Calculated properties

[hybrid DFT (HSE06)] rhombohedral perovskite BiAlO₃, Bi self-interstitial (Biᵢ) (remark: further charges may be stable): transition level above valence band (+3/+1) = 3.07 eV, transition level below conduction band (+3/+1) = 1.07 eV, transition level above valence band (+1/-1) = 3.45 eV, transition level below conduction band (+1/-1) = 0.69 eV
[hybrid DFT (HSE06)] monoclinic zirconium(IV) oxide (P2₁/c), Ti–Sr complex (Ti_Zr–Sr_Zr): transition level above valence band (-2/-3) = 4.35 eV, transition level below conduction band (-2/-3) = 0.86 eV